Within PET-MAD, harmonic, on a structure that the potential relaxed and DFT didn't, Cu2SnTaTe5 (space group P2) is found to have an upper-to-lower edge frequency ratio of the lowest phonon band gap (machine-learning potential, 1 if no gap) of 1.04, a ZPE (MLIP) of 20.4 meV/atom and a vibrational entropy at 298 K from a machine-learning potential of 401.4 J/(mol K).
Na$_{5}$Be$_{2}$BF$_{12}$ (space group I4$_{1}$/acd) (element: Na) was studied in a learned potential, harmonic, on a structure that the potential relaxed and DFT didn't, where its upper-to-lower edge frequency ratio of the lowest phonon band gap (machine-learning potential, 1 if no gap) equals 1.07, its ZPE (MLIP) equals 67.0 meV/atom, its vibrational entropy at 298 K from a machine-learning potential equals 432 J/(mol K), its average vibrational frequency of Na from a machine-learning potential equals 194 cm⁻¹ and its MLIP-predicted per-axis RMS thermal displacement of Na atoms at 298 K equals 0.128 Å.
Within a learned potential, harmonic, on a structure that the potential relaxed and DFT didn't, Hf$_{3}$TiN$_{2}$ (space group Amm2) is found to have an upper-to-lower edge frequency ratio of the lowest phonon band gap (machine-learning potential, 1 if no gap) of 1.06, a ZPE (MLIP) of 53.3 meV/atom and a vibrational entropy at 298 K from a machine-learning potential of 148.8 J/(mol K).
HfTi$_{3}$N$_{4}$ (space group Cmmm) was studied in a learned potential, harmonic, on a structure that the potential relaxed and DFT didn't, where its upper-to-lower edge frequency ratio of the lowest phonon band gap (machine-learning potential, 1 if no gap) equals 1.61, its ZPE (MLIP) equals 71.1 meV/atom and its vibrational entropy at 298 K from a machine-learning potential equals 133.6 J/(mol K).
La$_{3}$AlO$_{6}$ (space group Cmc2$_{1}$) was studied in a learned potential, harmonic, on a structure that the potential relaxed and DFT didn't, where its upper-to-lower edge frequency ratio of the lowest phonon band gap (machine-learning potential, 1 if no gap) equals 1.04, its ZPE (MLIP) equals 61.1 meV/atom and its vibrational entropy at 298 K from a machine-learning potential equals 213 J/(mol K).
Within PET-MAD, harmonic, on a structure that the potential relaxed and DFT didn't, Lu$_{2}$ZnO$_{4}$ (space group Pnma) is found to have an upper-to-lower edge frequency ratio of the lowest phonon band gap (machine-learning potential, 1 if no gap) of 1.05, a ZPE (MLIP) of 55.9 meV/atom and a vibrational entropy at 298 K from a machine-learning potential of 163.8 J/(mol K).
Ge2SiP4 (space group Pnma) was studied in PET-MAD, harmonic, on a structure that the potential relaxed and DFT didn't, where its upper-to-lower edge frequency ratio of the lowest phonon band gap (machine-learning potential, 1 if no gap) equals 1.25, its ZPE (MLIP) equals 48.8 meV/atom and its vibrational entropy at 298 K from a machine-learning potential equals 174.3 J/(mol K).
Zn$_{3}$ZrS$_{5}$ (space group Pmn2$_{1}$) was studied in PET-MAD, harmonic, on a structure that the potential relaxed and DFT didn't, where its upper-to-lower edge frequency ratio of the lowest phonon band gap (machine-learning potential, 1 if no gap) equals 1, its ZPE (MLIP) equals 39.3 meV/atom and its vibrational entropy at 298 K from a machine-learning potential equals 262.8 J/(mol K).